First-principles data

compound; space group; functional; result
Sr4Au2Bi5; P2/m, No. 10; r2SCAN+rVV10; "interband ε2 (3 eV) 6.8; interband ε2 (5 eV) 6.8"
Ta11W; Cmmm, No. 65; r2SCAN; "interband ε2 (0.5 eV) 54; interband ε2 (0.75 eV) 17; interband ε2 (1 eV) 9.5; interband ε2 (1.25 eV) 8.1; interband ε2 (1.5 eV) 7.5; interband ε2 (2 eV) 7.7"